Simulation summary

HfTi3Se8 (space group P-43m) by DFT-PBEsol -> unit-cell volume 253.1 Å³, number of atoms in the cell 12
V2GeC (space group P63/mmc) by DFT-PBEsol -> conventional cell volume (Z = 2) 92.26 Å³, volume per atom 11.53 Å³